Simulation summary

[PET-OMAD-S (machine-learned potential)] θ-Al2Cu (I4/mcm), at 3 GPa: entropy at 298.15 K = 83.85 J/(mol K)
[PBEsol] hexagonal ZnS, initial structure: wurtzite: entropy at 298.15 K = 58.94 J/(mol K) [measured: ZnS (sphalerite, F-43m): standard entropy = 57.7 J/(mol K) (298.15 K)]
[PBEsol] intermetallic CoCuAl₃ (P3m1, No. 156): entropy at 298.15 K = 122.05 J/(mol K)
[PET-OMAD-S (machine-learned potential)] w-InN, at 6 GPa: entropy at 298.15 K = 45.76 J/(mol K) [measured: InN (P63mc) at ambient pressure: standard entropy = 10.4 cal/(mol K) (298.15 K)]
[PET-OMAD-S (machine-learned potential)] Ir3Ni (P-6m2): entropy at 298.15 K = 135.16 J/(mol K)
[PET-OMAD-S (machine-learned potential)] α-MgH₂ (P4₂/mnm, No. 136): entropy at 298.15 K = 32.58 J/(mol K) [measured: standard entropy = 31.09 J/(mol K) (298.15 K)]
[PBEsol] LiBaAs (lithium barium arsenide) (P6₃/mmc, No. 194): entropy at 298.15 K = 111.06 J/(mol K)
[PET-OMAD-S (machine-learned potential)] intermetallic Li₃In₂ (R3̄m, No. 166): entropy at 298.15 K = 160.90 J/(mol K)